Computed values

With HSE06 hybrid DFT, we obtain for K3Zr(SO4)3F (space group R3) a magnetic moment of 0.00 μB/formula unit.

Calculations on Mg8AgBe7Si16P32 (space group I-4) with r2SCAN meta-GGA (remark: the magnetic order is undecided) yield a magnetic moment of 0.81 μB/formula unit.

Calculations on KSnClF2 (space group P21/m) with r²SCAN+rVV10 yield a magnetic moment of 0.00 μB/formula unit.

With r2SCAN meta-GGA, we obtain for TiMoAs2 (space group Pmc21) a magnetic moment of 0.00 μB/formula unit.

Calculations on NpGa2 (space group Fd-3m) with DFT-LDA (remark: another spin order may be lower) yield a magnetic moment of 4.02 μB/formula unit.

Calculations on LaMn2AlGaC (space group P4mm) with PBEsol+SOC (remark: another spin order may be lower) yield a magnetic moment of 1.86 μB/formula unit.

With r2SCAN meta-GGA, we obtain for SrLaCuGaO5 (space group Cm) a magnetic moment of 0.00 μB/formula unit.